Simulation summary

Formula; Space group; Case; Method; Remark; Result; experiment
Ba2ZnF6; P-3m1; uniaxially strained by -1.5% along [0001]; r2SCAN; -; "lowest optical phonon frequency at Γ (imaginary shown as negative) -42.64 cm-1; mean electronic dielectric constant ε∞ 2.579; n∞ (orientational average) 1.606; linear birefringence (e-ray index minus o-ray index) -0.001"; -
SnSe2; Fd-3m; p-type carriers; r²SCAN + SOC; The undoped crystal's own electrons and holes change the coefficient by 10 μV/K or more up to 10¹⁹ per cm³ at 600 K and up to 10²⁰ at 900 K, and the second set's often at heavier doping and lower temperature too. Those values, of which some even have their sign reversed, hang on the gap, and on giving electrons and holes the same relaxation time. r2SCAN usually makes a gap too narrow. HSE06 gives these bands a gap of 0.92 eV; "absolute Seebeck coefficient S(T = 300 K) at doping level N = 1e+18 cm⁻³ 712 μV K⁻¹; absolute Seebeck coefficient S(T = 300 K) at doping level N = 1e+19 cm⁻³ 514 μV K⁻¹; absolute Seebeck coefficient S(T = 300 K) at doping level N = 1e+20 cm⁻³ 317 μV K⁻¹; absolute Seebeck coefficient S(T = 300 K) at doping level N = 1e+21 cm⁻³ 128 μV K⁻¹"; -
P-AuBr; -; p-type carriers; r²SCAN + SOC; -; "absolute Seebeck coefficient S(T = 300 K) at doping level N = 1e+18 cm⁻³ 629 μV K⁻¹; absolute Seebeck coefficient S(T = 300 K) at doping level N = 1e+19 cm⁻³ 430 μV K⁻¹; absolute Seebeck coefficient S(T = 300 K) at doping level N = 1e+20 cm⁻³ 234 μV K⁻¹; absolute Seebeck coefficient S(T = 300 K) at doping level N = 1e+21 cm⁻³ 67 μV K⁻¹"; -
Nb2Co12P7; P-6; -; r²SCAN + SOC; -; "magnetocrystalline anisotropy constant 0.24 MJ/m³; E_MCA 0.030 meV per magnetic atom; μ₀H_a 1.3 T; magnetic hardness parameter 1.14; upper bound on (BH)_max 47 kJ/m³; μ₀M_spin 0.49 T"; -
Pnma Bi2S3(100) on I41/amd TiO2(112); -; -; r²SCAN+rVV10; -; "work per unit area to separate the interface into two free surfaces 0.334 J m-2; shortest nearest-neighbour distance across the interface 2.59 angstrom; interface dipole barrier -0.606 eV"; -
Bi2Se3; P-3m1; -; r²SCAN+rVV10; -; "mean phonon frequency ⟨ω⟩ for Bi atoms 75 cm-1; mean phonon frequency ⟨ω⟩ for Se atoms 122 cm-1"; -
HgIn4Sb4Te; R3m; -; HSE06; -; calculated smallest direct gap 0.191 eV; -
CsAcO2; P4/nmm; (001) surface; r²SCAN+rVV10; -; surface energy 0.40 J m-2; -
Hf2NbRh; P4/mmm; -; r2SCAN; -; "C_abs/V of a small sphere in water (400–700 nm) 17 μm²/μm³; C_abs/V of a small sphere in water (700–1350 nm) 3.9 μm²/μm³"; -
La2ZrSe5; Pnma; -; r²SCAN+rVV10; -; "5d orbital population per La atom (occupied states) 1.8; 4f orbital population per La atom (occupied states) 0.2; band center ε_4f − E_VBM of occupied La states -1.85 eV; 4d orbital population per Zr atom (occupied states) 2.6; 4p orbital population per Se atom (occupied states) 4.6; band center ε_4p − E_VBM of occupied Se states -2.63 eV"; -
C6H12N2O8S3Zn; P2_1; -; r²SCAN+rVV10; -; "elastic constant C11 37.8 GPa; elastic constant C12 13.1 GPa; elastic constant C13 15.5 GPa; elastic constant C22 31.8 GPa; elastic constant C23 14.6 GPa; elastic constant C33 58.9 GPa"; -
Li3VO4; I-42m; -; GAM; -; "lowest optical phonon frequency at Γ (imaginary shown as negative) 237.7 cm-1; mean electronic dielectric constant ε∞ 3.122; n∞ (orientational average) 1.767; linear birefringence (e-ray index minus o-ray index) -0.001"; -
WC-type TaAs; -; -; r2SCAN; -; cell volume per atom 17.4 Å^3/atom; -
YbAl2As2O7; R32; -; r2SCAN; -; cell volume per atom 14.4 Å^3/atom; -
2H-WS2; P6_3/mmc; Ge_S; HSE06; -; luminescence band width at 300 K for capture of a hole by the defect with charge -2 0.21 eV; -
UGeSe4; P2/m; -; r²SCAN+rVV10; -; electron mass parallel to the b-axis 1.5 mₑ; -
CuInTe2; I-42d; Te_In, Δμ at the growth limit of lowest defect ΔHf; r²SCAN+rVV10 with HSE06 band edges; -; "defect formation energy at the valence band maximum (q = +1) 0.94 eV; defect formation energy at the valence band maximum (q = 0) 1.27 eV; defect formation energy at the valence band maximum (q = -1) 1.90 eV; defect formation energy at the valence band maximum (q = -2) 3.00 eV; defect formation energy at the valence band maximum (q = -3) 4.28 eV"; -
TiPd; P4/mmm; -; r2SCAN; -; B0 166 GPa; -
Mg2Ag4Sn; Immm; -; r2SCAN; -; "Re εr at 633 nm wavelength -12; imaginary part of the dielectric constant at a wavelength of 633 nm 15"; -
Ti2Ru3Sb2; R3m; -; r2SCAN; -; "convex hull distance ΔE_hull 0.0 meV per atom; cohesive energy 5.41 eV/atom; density 9.08 g/cm^3; heat of formation with spin-orbit effects included -0.640 eV/atom"; -
MgIrGa; I4mm; -; r2SCAN; -; formation enthalpy -0.45 eV/atom; -
La2Fe3CoSi4; P-4m2; -; r2SCAN; -; D(EF) 0.50 per eV per atom; -
Hf24(CN)CN29; P1; -; r²SCANh; -; "calculated Eg (with SOC) 1.68 eV; density 12.96 g/cm^3; energy above the lowest-energy combination of other phases 157 meV per atom"; -
calcium iodide/WSSe van der Waals heterostructure; -; -; r²SCAN+rVV10 with HSE06 band edges; this method failed a lab check: barrier for holes; ΔEv (bottom layer relative to the top layer) 1.87 eV; -
TiTaMnCo; P4mm; -; r2SCAN; -; "electronic density of states N(EF) with SO coupling 0.59 per eV per atom; SOC-corrected cohesive energy 5.24 eV/atom"; -
PbAuO2; P-1; -; HSE06; -; calculated energy band gap 1.22 eV; -
BaCoV2O8; P-3; -; r²SCAN+U; -; B0 46 GPa; -
ScZnGaSi; Pmmm; -; r2SCAN; -; "C_abs/V of a small sphere in water (400–700 nm) 11 μm²/μm³; C_abs/V of a small sphere in water (700–1350 nm) 4.9 μm²/μm³"; -
BaAuCdGe2; I-4m2; -; rSCAN; -; density of electronic states g(E) within roughly 0.2 eV on either side of the Fermi level 0.267 states/eV per atom; -
F-43m InAs(110) on I-42d CuInTe2(110); -; -; HSE06; this method missed its lab check; ΔEc (film relative to the substrate) -0.86 eV; -
Cu2GaFeO4; P-6m2; [1-100], [0001] shear strain component = +0.75%; HSE06; -; calculated energy band gap 1.77 eV; CuGa0.5Fe0.5O2 (alloy, delafossite, R-3m): optical gap 3.4 eV (film, direct)
CrRuZn; I4mm; -; r2SCAN; -; "TN 760 K; molecular-field ordering temperature 1010 K; Curie–Weiss temperature 225 K; spin-wave bandwidth 364 meV; maximum magnon velocity v_max 60 km/s"; -